Simulation summary

Task: estimate the GGA-PBEsol result for NbYSi (I4/mmm).
Answer: unit cell volume 240.4 Å³ and number of formula units Z 4

Q: What does PBE+D3 give for MoSi2-type CuHf₂?
A: The unit cell volume is 109.3 Å³ and the number of atoms in the cell is 6.

Task: estimate the PET-OMat-S (machine-learned potential) result for ZrSrO₃ (P4mm).
Answer: unit cell volume (Z = 1) 73.15 Å³

Task: estimate the GGA-PBEsol result for PbTe (P63/mmc).
Answer: unit cell volume 135.9 Å³ and number of formula units Z 2

Task: estimate the r2SCAN+rVV10 result for Pt₂LuK (R3̄m).
Answer: unit cell volume (hexagonal axes, 12 atoms) 312.8 Å³ and volume per atom 26.07 Å³

Q: What does DFT-LDA give for TiCl₄ (P2/c)?
A: The unit cell volume is 223.1 Å³ and the number of formula units Z is 2.

Q: What does PET-OMAD-S (machine-learned potential) give for BiRbCs₂F₆ (Fm3̄m)?
A: The unit cell volume (Z = 4) is 935.2 Å³.

Task: estimate the MACE-MPA-0 (machine-learned potential) result for ScLaB₂O₆ (R3̄).
Answer: unit cell volume (hexagonal axes, 30 atoms) 361.4 Å³